Calculated properties

Compound & Space group & Method & Result \\
\hline
C1 Co3 Mn1 & Pm-3m, #221 & r2SCAN & C11 348 GPa; C12 144 GPa; C44 84.6 GPa \\
Co1 Ge1 Pr1 & P4/nmm, #129 & r2SCAN & C11 151 GPa; C12 20.6 GPa; C13 48.0 GPa; C33 114 GPa; C44 29.7 GPa; C66 65.6 GPa \\
C1 In1 La2 Y1 & P4/mmm, #123 & r2SCAN & C11 124 GPa; C12 25.0 GPa; C13 37.0 GPa; C33 137 GPa; C44 50.4 GPa; C66 34.4 GPa \\
TlUH2Br8 & P-1 & r²SCAN+rVV10 & C44 7.4 GPa; C55 4.1 GPa; C66 6.1 GPa; C14 0.6 GPa; C15 2.2 GPa; C16 2.3 GPa \\